According to r²SCAN+U+rVV10, Rb₂WBr₄Cl₂ (space group C2/m, No. 12) has a W-projected spin moment magnitude from a calculation with spin-orbit coupling of 1.22 Bohr magnetons.